First-principles data

r2SCAN meta-GGA gives the (110) surface plane of Cr3Si-type Nb<sub>3</sub>Si (half a plane of Si termination above Nb) a mean surface energy γ of 2.26 J m⁻² and an azimuthally averaged mean surface stress (tensile > 0) of 2.1 N/m.
r2SCAN meta-GGA predicts that the (001) surface plane of NiTi<sub>4</sub>S<sub>8</sub> (space group C2/m, #12) (2 S termination above NiTi<sub>2</sub> and, on the other side, 2 S termination above 2 Ti) has a mean surface energy γ of 0.60 J m⁻² and an azimuthally averaged mean surface stress (tensile > 0) of 0.8 N/m.
r2SCAN meta-GGA predicts that the (001) surface of SrAu3Ga4 (space group P4/mmm) (ending in Sr over Au and, on the other side, ending in Au over 2 Ga, Au and 2 Ga) has a mean surface energy γ of 1.03 J m⁻² and an azimuthally averaged mean surface stress (tensile > 0) of -0.3 N/m.
r2SCAN meta-GGA gives the (10-11) surface of Ca2RhAl3 (space group P63/mmc) (ending in half a plane of Al over Rh and, on the other side, ending in half a plane of Al over Ca) a mean surface energy γ of 1.20 J m⁻² and an azimuthally averaged mean surface stress (tensile > 0) of 1.1 N/m.
r2SCAN+rVV10 predicts that the (100) surface plane of antiperovskite K<sub>3</sub>AuO (KAu termination above K<sub>2</sub>O and, on the other side, K<sub>2</sub>O termination above KAu) has a mean surface energy γ of 0.33 J m⁻² and an azimuthally averaged mean surface stress (tensile > 0) of 0.3 N/m.
r2SCAN meta-GGA predicts that the (110) surface plane of kesterite Cu<sub>2</sub>ZnGeSe<sub>4</sub> (CuGeSe<sub>2</sub> termination above CuZnSe<sub>2</sub> and, on the other side, CuZnSe<sub>2</sub> termination above CuGeSe<sub>2</sub>) has a mean surface energy γ of 0.50 J m⁻² and an azimuthally averaged mean surface stress (tensile > 0) of 0.5 N/m.
r2SCAN meta-GGA gives the (100) surface plane of ScPtSi (space group Pnma, #62) (PtSi termination above PtSi and, on the other side, 2 Sc termination above PtSi) a mean surface energy γ of 1.84 J m⁻² and an azimuthally averaged mean surface stress (tensile > 0) of 1.1 N/m.
r2SCAN meta-GGA predicts that the (110) surface plane of AgAlO<sub>2</sub> (space group Pna2<sub>1</sub>, #33) (AlO termination above O and, on the other side, Ag termination above Ag and O) has a mean surface energy γ of 1.14 J m⁻², a height of occupied surface states above the valence-band maximum (VBM) of 0.52 eV and an azimuthally averaged mean surface stress (tensile > 0) of -0.6 N/m.